DFT results

PBEsol+DMFT gives ordered Sr2Mo0.5W0.5O4 (Cmmm) a Sommerfeld coefficient γ of 22.036 mJ/(mol K²). PBEsol+DMFT gives W2Mo2CrN5 (P-6m2) (P3m1 order with 18% unlike pairs) a Sommerfeld coefficient γ of 28.16 mJ/(mol K²). PBEsol+DMFT predicts that TaRuAu (I4mm) has a Sommerfeld coefficient γ of 1.290 mJ/(mol K²). PBEsol+DMFT gives TiIrCoAl (F-43m) a Sommerfeld coefficient γ of 21.672 mJ/(mol K²). PBEsol+DMFT gives V4Au2CN (P-3m1) a Sommerfeld coefficient γ of 13.720 mJ/(mol K²). PBEsol+DMFT predicts that Ti2MoAl (P42/mmc) has a Sommerfeld coefficient γ of 19.236 mJ/(mol K²). PBEsol+DMFT gives VSn2TaTe7Se (Pm) a Sommerfeld coefficient γ of 15.97 mJ/(mol K²). PBEsol+DMFT gives RuCo2NiAl2 (P3m1) (at 2.5 GPa) a Sommerfeld coefficient γ of 32.580 mJ/(mol K²). PBEsol+DMFT gives MgRhCuSn (F-43m) a Sommerfeld coefficient γ of 3.908 mJ/(mol K²). PBEsol+DMFT gives Fe3Al5 (P4/mmm) a Sommerfeld coefficient γ of 15.944 mJ/(mol K²). PBEsol+DMFT predicts that NbSnS3Se (P3m1) (on the lattice of NbPtS3Se) has a Sommerfeld coefficient γ of 6.174 mJ/(mol K²). PBEsol+DMFT predicts that Ti3Co3RuAl (C2221) has a Sommerfeld coefficient γ of 29.760 mJ/(mol K²). PBEsol+DMFT predicts that a LaPdNiSb2(1 0 0) slab (P4/nmm) (4.6 Å film) has a Sommerfeld coefficient γ of 5.705 mJ/(mol K²). PBEsol+DMFT gives Sr2VSe4 (I4/mmm) a Sommerfeld coefficient γ of 32.249 mJ/(mol K²). PBEsol+DMFT predicts that Nb3Fe (P4/mmm) has a Sommerfeld coefficient γ of 10.948 mJ/(mol K²). PBEsol+DMFT predicts that Pt5TiGe3 (Amm2) (on the lattice of Pt5NiGe3) has a Sommerfeld coefficient γ of 16.344 mJ/(mol K²). PBEsol+DMFT gives Ni5GaAs (P4/mmm) a Sommerfeld coefficient γ of 3.514 mJ/(mol K²). PBEsol+DMFT gives Co2PtNi8 (C2/m) a Sommerfeld coefficient γ of 226.7 mJ/(mol K²). PBEsol+DMFT predicts that Mg4RhNi2Ag (R-3m) has a Sommerfeld coefficient γ of 12.352 mJ/(mol K²). PBEsol+DMFT predicts that Ti8Mo2NiPt (I4/mmm) (-0.75% biaxial strain in the (100) plane) has a Sommerfeld coefficient γ of 40.96 mJ/(mol K²). PBEsol+DMFT predicts that NiSi2P3 (Imm2) has a Sommerfeld coefficient γ of 3.996 mJ/(mol K²). PBEsol+DMFT predicts that VTaGe4 (C2/m) (at 20 GPa) has a Sommerfeld coefficient γ of 4.908 mJ/(mol K²). PBEsol+DMFT predicts that MoRuGe (P-6m2) has a Sommerfeld coefficient γ of 2.631 mJ/(mol K²). PBEsol+DMFT predicts that TiZrTaSe6 (P3m1) (-3% biaxial strain in the (0001) plane) has a Sommerfeld coefficient γ of 7.677 mJ/(mol K²). PBEsol+DMFT predicts that Ti4C (Pm-3m) has a Sommerfeld coefficient γ of 28.965 mJ/(mol K²). PBEsol+DMFT gives Mo4Ru3Co (I4/mmm) a Sommerfeld coefficient γ of 24.064 mJ/(mol K²). PBEsol+DMFT gives HfTaNbWSi2 (Cm) a Sommerfeld coefficient γ of 7.116 mJ/(mol K²). PBEsol+DMFT predicts that ZrVS4 (P2/m) has a Sommerfeld coefficient γ of 23.052 mJ/(mol K²). PBEsol+DMFT gives YFeTl5 (I4/mmm) a Sommerfeld coefficient γ of 41.174 mJ/(mol K²). PBEsol+DMFT gives AgPdO2 (Pmmm) a Sommerfeld coefficient γ of 4.572 mJ/(mol K²). PBEsol+DMFT predicts that an Ir8Rh2Co(0 0 1) slab (C2/m) (11.6 Å film) has a Sommerfeld coefficient γ of 41.32 mJ/(mol K²). PBEsol+DMFT gives SrIrFeGe2 (I-4m2) a Sommerfeld coefficient γ of 22.660 mJ/(mol K²).